First-principles data

r2SCAN run on Ga₅Ru₃Y₂ [Ibam] finished: principal EFG component Vzz at the Y site = 7.35 ×10²¹ V/m², EFG asymmetry parameter η at the Y site = 0.32
r2SCAN run on In₂AgSr [R3m] finished: principal EFG component Vzz at the Sr site = -2.43 ×10²¹ V/m², EFG asymmetry parameter η at the Sr site = 0.00, magnitude of e²qQ/h at the Sr site = 17.9 MHz, highest-frequency Sr NQR line = 2.99 MHz, principal EFG component Vzz at the Ag site = 8.37 ×10²¹ V/m², EFG asymmetry parameter η at the Ag site = 0.00
r2SCAN+rVV10 run on IrKCl₄ [C2/c] finished: principal EFG component Vzz at the K site = 1.90 ×10²¹ V/m², EFG asymmetry parameter η at the K site = 0.89, magnitude of e²qQ/h at the K site = 2.77 MHz, highest-frequency K NQR line = 1.56 MHz
r2SCAN run on Al₄Nb₃Ti [Pmn2₁] finished: principal EFG component Vzz at the Ti site = 4.65 ×10²¹ V/m², EFG asymmetry parameter η at the Ti site = 0.35, magnitude of e²qQ/h at the Ti site = 27.8 MHz, highest-frequency Ti NQR line = 5.88 MHz
r2SCAN run on Ru₃LuB₂ [P6/mmm] finished: principal EFG component Vzz at the Lu site = 16.1 ×10²¹ V/m², EFG asymmetry parameter η at the Lu site = 0.00, magnitude of e²qQ/h at the Lu site = 1358 MHz, highest-frequency Lu NQR line = 291 MHz, principal EFG component Vzz at the Ru site = -6.84 ×10²¹ V/m², EFG asymmetry parameter η at the Ru site = 0.73
r2SCAN run on Cu₃PdNi [P-1] finished: principal EFG component Vzz at the Ni site = 2.85 ×10²¹ V/m², EFG asymmetry parameter η at the Ni site = 0.30, magnitude of e²qQ/h at the Ni site = 11.2 MHz, highest-frequency Ni NQR line = 5.67 MHz, principal EFG component Vzz at the Pd site = -1.94 ×10²¹ V/m², EFG asymmetry parameter η at the Pd site = 0.22
r2SCAN run on ordered Zr₀.₅Ti₂.₅Mn₂ [P4/mmm] finished: principal EFG component Vzz at the Zr site = -6.94 ×10²¹ V/m², EFG asymmetry parameter η at the Zr site = 0.00, magnitude of e²qQ/h at the Zr site = 29.5 MHz, highest-frequency Zr NQR line = 8.86 MHz
r2SCAN run on AgFeHf₂ [P4/mmm] finished: principal EFG component Vzz at the Hf site = 3.15 ×10²¹ V/m², EFG asymmetry parameter η at the Hf site = 0.00, magnitude of e²qQ/h at the Hf site = 256 MHz, highest-frequency Hf NQR line = 55.0 MHz, principal EFG component Vzz at the Fe site = 1.28 ×10²¹ V/m², EFG asymmetry parameter η at the Fe site = 0.00
r2SCAN+rVV10 run on UKCs₂Se₄ [P2/m] finished: principal EFG component Vzz at the K site = -1.62 ×10²¹ V/m², EFG asymmetry parameter η at the K site = 0.83, magnitude of e²qQ/h at the K site = 2.36 MHz, highest-frequency K NQR line = 1.31 MHz
r2SCAN run on Ga₈Pd₂Ni [C2/m] finished: principal EFG component Vzz at the Ni site = 1.60 ×10²¹ V/m², EFG asymmetry parameter η at the Ni site = 0.82, magnitude of e²qQ/h at the Ni site = 6.25 MHz, highest-frequency Ni NQR line = 3.46 MHz, principal EFG component Vzz at the Pd site = 1.68 ×10²¹ V/m², EFG asymmetry parameter η at the Pd site = 0.79
r2SCAN run on SnFe₄Sb₁₂ [Im-3] finished: principal EFG component Vzz at the Fe site = 5.78 ×10²¹ V/m², EFG asymmetry parameter η at the Fe site = 0.00, principal EFG component Vzz at the Sn site = 0.00 ×10²¹ V/m², principal EFG component Vzz at the Sb site = -19.7 ×10²¹ V/m², EFG asymmetry parameter η at the Sb site = 0.67, magnitude of e²qQ/h at the Sb site = 259 MHz
r2SCAN run on Pd₅Mg₄Na [P4/mmm] finished: principal EFG component Vzz at the Na site = -1.19 ×10²¹ V/m², EFG asymmetry parameter η at the Na site = 0.00, magnitude of e²qQ/h at the Na site = 3.00 MHz, highest-frequency Na NQR line = 1.50 MHz
r2SCAN+rVV10 run on BaSrRh2Ge2 [P4mm] finished: principal EFG component Vzz at the Ba site = -10.1 ×10²¹ V/m², EFG asymmetry parameter η at the Ba site = 0.00, magnitude of e²qQ/h at the Ba site = 57.5 MHz, highest-frequency Ba NQR line = 28.7 MHz, principal EFG component Vzz at the Sr site = -4.21 ×10²¹ V/m², EFG asymmetry parameter η at the Sr site = 0.00
r2SCAN+U run on RuInCu₂O₆ [C2/c] finished: principal EFG component Vzz at the Cu site = -17.8 ×10²¹ V/m², EFG asymmetry parameter η at the Cu site = 0.47, magnitude of e²qQ/h at the Cu site = 94.7 MHz, highest-frequency Cu NQR line = 49.1 MHz, principal EFG component Vzz at the In site = 8.27 ×10²¹ V/m², EFG asymmetry parameter η at the In site = 0.04
r2SCAN+rVV10 run on C₈H₈Br₂O₂ [P2₁/c] finished: principal EFG component Vzz at the O site = 17.5 ×10²¹ V/m², EFG asymmetry parameter η at the O site = 0.73, magnitude of e²qQ/h at the O site = 10.8 MHz, highest-frequency O NQR line = 2.99 MHz, principal EFG component Vzz at the Br site = 75.8 ×10²¹ V/m², EFG asymmetry parameter η at the Br site = 0.14
r2SCAN+rVV10 run on C₁₀H₈CdN₂O₂S₂ [P2₁/c] finished: principal EFG component Vzz at the O site = 25.8 ×10²¹ V/m², EFG asymmetry parameter η at the O site = 0.27, magnitude of e²qQ/h at the O site = 16.0 MHz, highest-frequency O NQR line = 4.72 MHz, principal EFG component Vzz at the S site = 19.8 ×10²¹ V/m², EFG asymmetry parameter η at the S site = 0.34